Calculated properties

| formula | symmetry | method | result |
|---|---|---|---|
| CoNiAl2 | Pmma | DFT-PBEsol | unit-cell volume (8 atoms) 92.04 Å³ |
| Ca3Ir | Pnma | DFT (r2SCAN) | unit-cell volume 460.0 Å³; number of atoms in the cell 16; volume per atom 28.75 Å³ |